With DFT-r2SCAN, we obtain for Sr<sub>3</sub>Al<sub>2</sub>MoO<sub>9</sub> (P-3m1) (at 300 kelvin) a phonon thermal conductivity of 8.3 W/m·K, an isotopically pure κ<sub>ph</sub> of 8.3 W/m·K, a polycrystalline lattice thermal conductivity (100 nm grain size) of 6.3 W/m·K, a lattice component of thermal diffusivity of 3.0 mm²/s, a C<sub>V</sub>/V of 2.79 MJ/(m³ K) and a heat-capacity-weighted anharmonic phonon linewidth as a percentage of frequency of 1.9. Calculations on Cu<sub>2</sub>CrSe<sub>4</sub> (I-42m) (at 300 kelvin) with r2SCAN+rVV10 yield a phonon thermal conductivity of 4.6 W/m·K, an isotopically pure κ<sub>ph</sub> of 4.7 W/m·K, a polycrystalline lattice thermal conductivity (100 nm grain size) of 2.9 W/m·K, a lattice component of thermal diffusivity of 2.6 mm²/s, a C<sub>V</sub>/V of 1.76 MJ/(m³ K) and a heat-capacity-weighted anharmonic phonon linewidth as a percentage of frequency of 1.3. With DFT-r2SCAN, we obtain for AcHS (P6<sub>3</sub>/mmc) (at 600 kelvin) an a-axis lattice thermal conductivity of 3.8 W/m·K, a κ<sub>L</sub> along b of 3.8 W/m·K and a c-axis phonon thermal conductivity k<sub>ph</sub> of 3.4 W/m·K. With DFT-r2SCAN, we obtain for Ga<sub>3</sub>VO<sub>7</sub> (R3m) (at 300 kelvin) a phonon thermal conductivity of 4.1 W/m·K, an isotopically pure κ<sub>ph</sub> of 4.1 W/m·K, a polycrystalline lattice thermal conductivity (100 nm grain size) of 3.1 W/m·K, a lattice component of thermal diffusivity of 1.6 mm²/s, a C<sub>V</sub>/V of 2.56 MJ/(m³ K) and a heat-capacity-weighted anharmonic phonon linewidth as a percentage of frequency of 4.0. Calculations on InGeNbO<sub>6</sub> (P4<sub>2</sub>nm) (at 300 kelvin) with DFT-r2SCAN yield an a-axis lattice thermal conductivity of 11 W/m·K, a κ<sub>L</sub> along b of 11 W/m·K and a c-axis phonon thermal conductivity k<sub>ph</sub> of 11 W/m·K. Calculations on MnCrAsO6 (P42nm) (at 300 K) with r2SCAN+U yield a phonon thermal conductivity of 41 W/m·K, an isotopically pure κ<sub>ph</sub> of 42 W/m·K, a polycrystalline lattice thermal conductivity (100 nm grain size) of 20 W/m·K, a lattice component of thermal diffusivity of 14 mm²/s, a C<sub>V</sub>/V of 3.00 MJ/(m³ K) and a heat-capacity-weighted anharmonic phonon linewidth as a percentage of frequency of 0.65. With DFT-r2SCAN, we obtain for Ag<sub>2</sub>CuF<sub>6</sub> (P2<sub>1</sub>/c) (at 300 kelvin) a phonon thermal conductivity of 1.6 W/m·K, an isotopically pure κ<sub>ph</sub> of 1.6 W/m·K, a polycrystalline lattice thermal conductivity (100 nm grain size) of 1.5 W/m·K, a lattice component of thermal diffusivity of 0.59 mm²/s, a C<sub>V</sub>/V of 2.71 MJ/(m³ K) and a heat-capacity-weighted anharmonic phonon linewidth as a percentage of frequency of 6.2. Calculations on Co<sub>3</sub>V<sub>2</sub>O<sub>8</sub> (Cmc2<sub>1</sub>) (at 300 kelvin) with r2SCAN+U yield an a-axis lattice thermal conductivity of 6.7 W/m·K, a κ<sub>L</sub> along b of 5.9 W/m·K and a c-axis phonon thermal conductivity k<sub>ph</sub> of 7.7 W/m·K. With DFT-r2SCAN, we obtain for NaGdGeO4 (Pnma) (at 600 K) an a-axis lattice thermal conductivity of 1.8 W/m·K, a κ<sub>L</sub> along b of 2.5 W/m·K and a c-axis phonon thermal conductivity k<sub>ph</sub> of 1.9 W/m·K. Calculations on monoclinic ZnSiO<sub>3</sub> pyroxene (at 300 kelvin) with DFT-r2SCAN yield an a-axis lattice thermal conductivity of 2.2 W/m·K, a κ<sub>L</sub> along b of 1.8 W/m·K and a c-axis phonon thermal conductivity k<sub>ph</sub> of 4.9 W/m·K. With r2SCAN+rVV10, we obtain for Zn<sub>2</sub>In<sub>2</sub>S<sub>5</sub> (P6<sub>3</sub>mc) (at 300 kelvin) an a-axis lattice thermal conductivity of 4.2 W/m·K, a κ<sub>L</sub> along b of 4.2 W/m·K and a c-axis phonon thermal conductivity k<sub>ph</sub> of 1.7 W/m·K. Calculations on NaGeO(AsO4) (C2/c) (at 300 K) with DFT-r2SCAN yield a phonon thermal conductivity of 5.8 W/m·K, an isotopically pure κ<sub>ph</sub> of 5.8 W/m·K, a polycrystalline lattice thermal conductivity (100 nm grain size) of 4.3 W/m·K, a lattice component of thermal diffusivity of 2.1 mm²/s, a C<sub>V</sub>/V of 2.72 MJ/(m³ K) and a heat-capacity-weighted anharmonic phonon linewidth as a percentage of frequency of 2.1.